First-principles data

HSE06 gives the Sn$_{Hf}$–Ba$_{Hf}$ center in monoclinic HfO$_{2}$ in P2$_{1}$/c, No. 14 (remark: the host may rearrange around Ba_Hf–Sn_Hf(0)) a total magnetization for charge state q = 0 of 0 μ_B.